DFT results

At the rVV10 level, Pt2TaS3Te2Se (Cm) shows a unit-cell volume (Z = 2) of 409.7 Å³ and a volume per atom of 22.76 Å³.
At the SOGGA level, In2Al2PBi3 (P3m1) shows a unit cell volume of 249.9 Å³, a number of formula units Z of 1 and a volume per atom of 31.23 Å³.